## a-Al42.86O42.86N14.29, P substituting for Al (P_Al), mean over sites
HSE06 results
remark: this method missed its lab check in oxides; a learned potential made the glass
vertical level above valence band (charge +1 to +2): 0.10 eV
vertical level below conduction band (charge +1 to +2): 4.47 eV
vertical level above valence band (charge +1 to 0): 4.04 eV
vertical level below conduction band (charge +1 to 0): 0.53 eV
vertical level above valence band (charge 0 to +1): 0.14 eV
vertical level below conduction band (charge 0 to +1): 4.44 eV

## a-Si40N40O20, B substituting for Si (B_Si), mean over sites
HSE06 results
remark: this method missed its lab check in oxides; a learned potential made the glass; only 1 of 6 sites gave a value
vertical level above valence band (charge 0 to -1): 2.43 eV
vertical level below conduction band (charge 0 to -1): 2.35 eV
vertical level above valence band (charge -1 to 0): 0.27 eV
vertical level below conduction band (charge -1 to 0): 4.51 eV